First-principles data

With PBEsol+DMFT, we obtain for HfMoN2 (space group P-6m2) a Sommerfeld coefficient of 4.928 mJ/(mol K²).
With DFT (r2SCAN), we obtain for tetragonal EuGd4N5 (space group I4/mmm, No. 139) an E_hull of 3 meV/atom, a cohesive energy of 5.86 eV per atom, an electronic DOS g(E_F) of 0.38 per eV per atom, a bare electronic specific heat coefficient γ of 9.0 mJ/(mol K²) and a calculated density of 9.13 g/cm3.
Calculations on cubic VCoRuSn (space group F-43m, No. 216) with DFT (r2SCAN) yield an E_hull of 31 meV/atom, a cohesive energy of 4.91 eV per atom, an electronic DOS g(E_F) of 0.14 per eV per atom, a bare electronic specific heat coefficient γ of 1.32 mJ/(mol K²), a calculated density of 9.54 g/cm3 and an E_form (SOC) of -0.171 eV per atom.
Calculations on orthorhombic Y2Ni2Si3 (space group Cmcm, No. 63) with DFT (r2SCAN) yield an E_hull of 77 meV/atom, a cohesive energy of 5.32 eV per atom, an electronic DOS g(E_F) of 0.45 per eV per atom, a bare electronic specific heat coefficient γ of 7.42 mJ/(mol K²) and a calculated density of 5.47 g/cm3.